At the DFT-r2SCAN level, Hf1 Rh3 Zr2 (Immm) shows an E_hull of 0.0 meV per atom, a crystal binding energy relative to isolated atoms of 6.59 eV atom⁻¹, a density of states at the Fermi level of 0.40 per eV per atom, a γ_bare of 5.58 mJ/(mol K²), a calculated density of 10.37 g/cc and a heat of formation with spin-orbit effects included of -0.916 eV atom⁻¹.
At the r2SCAN+rVV10 level, Cu1 Ge2 Te4 (P-42m) shows an E_hull of 63 meV per atom, a crystal binding energy relative to isolated atoms of 3.20 eV atom⁻¹, a density of states at the Fermi level of 0.41 per eV per atom, a γ_bare of 6.79 mJ/(mol K²), a calculated density of 5.81 g/cc and a heat of formation with spin-orbit effects included of -0.009 eV atom⁻¹.
According to DFT-r2SCAN, Co2 Cr1 W1 (P4/mmm) has an E_hull of 225 meV per atom, a crystal binding energy relative to isolated atoms of 5.00 eV atom⁻¹, a density of states at the Fermi level of 0.52 per eV per atom, a γ_bare of 4.88 mJ/(mol K²), a calculated density of 12.41 g/cc and a heat of formation with spin-orbit effects included of 0.231 eV atom⁻¹.
According to r2SCAN+rVV10, Bi3 La1 (Cmcm) has an E_hull of 75 meV per atom, a crystal binding energy relative to isolated atoms of 3.56 eV atom⁻¹, a density of states at the Fermi level of 0.54 per eV per atom, a γ_bare of 5.08 mJ/(mol K²), a calculated density of 9.81 g/cc and a heat of formation with spin-orbit effects included of -0.599 eV atom⁻¹.
At the DFT-r2SCAN level, Ag3 F12 K1 Na4 (Im-3) shows an E_hull of 2 meV per atom, a crystal binding energy relative to isolated atoms of 3.38 eV atom⁻¹, a density of states at the Fermi level of 0.76 per eV per atom, a γ_bare of 36.0 mJ/(mol K²) and a calculated density of 4.06 g/cc.
At the DFT-r2SCAN level, Ca3 Ge2 Pd3 (Pnma) shows an E_hull of 23 meV per atom, a crystal binding energy relative to isolated atoms of 4.10 eV atom⁻¹, a density of states at the Fermi level of 0.39 per eV per atom, a γ_bare of 7.36 mJ/(mol K²) and a calculated density of 5.69 g/cc.
At the DFT-r2SCAN level, Al2 Ir3 Sc1 (P4/mmm) shows an E_hull of 33 meV per atom, a crystal binding energy relative to isolated atoms of 6.47 eV atom⁻¹, a density of states at the Fermi level of 0.30 per eV per atom, a γ_bare of 4.20 mJ/(mol K²), a calculated density of 12.95 g/cc and a heat of formation with spin-orbit effects included of -1.020 eV atom⁻¹.
According to DFT-r2SCAN, Au3 Ba2 In4 Sb1 (P-4m2) has an E_hull of 77 meV per atom, a crystal binding energy relative to isolated atoms of 3.28 eV atom⁻¹, a density of states at the Fermi level of 0.39 per eV per atom, a γ_bare of 9.2 mJ/(mol K²), a calculated density of 8.75 g/cc and a heat of formation with spin-orbit effects included of -0.635 eV atom⁻¹.
According to DFT-r2SCAN, Ag1 Cu1 Pd3 (P-1) has an E_hull of 30 meV per atom, a crystal binding energy relative to isolated atoms of 3.86 eV atom⁻¹, a density of states at the Fermi level of 0.87 per eV per atom, a γ_bare of 10.25 mJ/(mol K²) and a calculated density of 11.05 g/cc.
When Al1 Na1 Si1 (P4/nmm) is measured, the Sommerfeld coefficient is 2.169 mJ/(mol K²) (heat capacity). At the DFT-r2SCAN level, Al1 Na1 Si1 (P4/nmm) shows an E_hull of 0.0 meV per atom, a crystal binding energy relative to isolated atoms of 3.26 eV atom⁻¹, a density of states at the Fermi level of 0.13 per eV per atom, a γ_bare of 0.90 mJ/(mol K²) and a calculated density of 2.10 g/cc.
According to DFT-r2SCAN, Ir4 La8 Pd1 (C2/m) has an E_hull of 13 meV per atom, a crystal binding energy relative to isolated atoms of 5.65 eV atom⁻¹, a density of states at the Fermi level of 0.78 per eV per atom, a γ_bare of 23.9 mJ/(mol K²), a calculated density of 8.07 g/cc and a heat of formation with spin-orbit effects included of -0.693 eV atom⁻¹.
At the DFT-r2SCAN level, Mn1 Nb4 Ru3 (P4/mmm) shows an E_hull of 105 meV per atom, a crystal binding energy relative to isolated atoms of 6.16 eV atom⁻¹, a density of states at the Fermi level of 0.72 per eV per atom, a γ_bare of 13.60 mJ/(mol K²) and a calculated density of 9.83 g/cc.
At the r2SCAN+rVV10 level, Sb2 Sr1 Zr1 (R-3m) shows an E_hull of 0.0 meV per atom, a crystal binding energy relative to isolated atoms of 4.39 eV atom⁻¹, a density of states at the Fermi level of 0.19 per eV per atom, a γ_bare of 1.80 mJ/(mol K²), a calculated density of 5.85 g/cc and a heat of formation with spin-orbit effects included of -1.018 eV atom⁻¹.
According to r2SCAN+rVV10, Cu2 Ga1 Sn1 Te4 (I-42m) has an E_hull of 75 meV per atom, a crystal binding energy relative to isolated atoms of 3.28 eV atom⁻¹, a density of states at the Fermi level of 0.32 per eV per atom, a γ_bare of 6.08 mJ/(mol K²), a calculated density of 5.88 g/cc and a heat of formation with spin-orbit effects included of -0.175 eV atom⁻¹.
At the DFT-r2SCAN level, Ag6 Ca5 Sc1 (Cmmm) shows an E_hull of 40 meV per atom, a crystal binding energy relative to isolated atoms of 2.90 eV atom⁻¹, a density of states at the Fermi level of 0.76 per eV per atom, a γ_bare of 21.4 mJ/(mol K²) and a calculated density of 5.14 g/cc.
According to DFT-r2SCAN, Fe3 Mn1 Ti4 (P4/mmm) has an E_hull of 8 meV per atom, a crystal binding energy relative to isolated atoms of 4.69 eV atom⁻¹, a density of states at the Fermi level of 0.34 per eV per atom, a γ_bare of 6.40 mJ/(mol K²) and a calculated density of 6.69 g/cc.
At the DFT-r2SCAN level, Zr3SbN (Cmcm) shows an E_hull of 5 meV per atom, a crystal binding energy relative to isolated atoms of 6.10 eV atom⁻¹, a density of states at the Fermi level of 0.40 per eV per atom, a γ_bare of 4.70 mJ/(mol K²), a calculated density of 7.46 g/cc and a heat of formation with spin-orbit effects included of -1.224 eV atom⁻¹.
According to DFT-r2SCAN, Ir3 La2 Rh1 Si4 (P-4m2) has an E_hull of 21 meV per atom, a crystal binding energy relative to isolated atoms of 6.44 eV atom⁻¹, a density of states at the Fermi level of 0.54 per eV per atom, a γ_bare of 12.8 mJ/(mol K²), a calculated density of 10.09 g/cc and a heat of formation with spin-orbit effects included of -1.105 eV atom⁻¹.
According to DFT-r2SCAN, Rb2CaNpO6 (Fm-3m) has an E_hull of 90 meV per atom, a crystal binding energy relative to isolated atoms of 4.97 eV atom⁻¹, a density of states at the Fermi level of 0.91 per eV per atom, a γ_bare of 21.4 mJ/(mol K²), a calculated density of 5.55 g/cc and a heat of formation with spin-orbit effects included of -2.540 eV atom⁻¹.
At the DFT-r2SCAN level, B1 Mg2 P1 Pd6 (P-1) shows an E_hull of 84 meV per atom, a crystal binding energy relative to isolated atoms of 4.29 eV atom⁻¹, a density of states at the Fermi level of 0.35 per eV per atom, a γ_bare of 8.2 mJ/(mol K²) and a calculated density of 8.05 g/cc.
According to DFT-r2SCAN, ScZrCd6 (P-6m2) has an E_hull of 3 meV per atom, a crystal binding energy relative to isolated atoms of 2.20 eV atom⁻¹, a density of states at the Fermi level of 0.40 per eV per atom, a γ_bare of 7.60 mJ/(mol K²) and a calculated density of 8.03 g/cc.
At the DFT-r2SCAN level, Ga2 Rh1 Sc8 (C2/m) shows an E_hull of 68 meV per atom, a crystal binding energy relative to isolated atoms of 4.39 eV atom⁻¹, a density of states at the Fermi level of 0.51 per eV per atom, a γ_bare of 13.3 mJ/(mol K²) and a calculated density of 4.31 g/cc.
At the DFT-r2SCAN level, B2 Co5 Fe1 Sc2 (P4/mbm) shows an E_hull of 2 meV per atom, a crystal binding energy relative to isolated atoms of 5.28 eV atom⁻¹, a density of states at the Fermi level of 0.20 per eV per atom, a γ_bare of 4.7 mJ/(mol K²) and a calculated density of 6.94 g/cc.
At the DFT-r2SCAN level, B1 Rh3 Si1 Y1 (P-6m2) shows an E_hull of 81 meV per atom, a crystal binding energy relative to isolated atoms of 6.09 eV atom⁻¹, a density of states at the Fermi level of 0.29 per eV per atom, a γ_bare of 4.14 mJ/(mol K²) and a calculated density of 8.28 g/cc.